Calculated properties

- RbCoCrF6 (space group F-43m), transition: Curie: r²SCAN linear response, Monte Carlo Curie temperature by linear response 104 K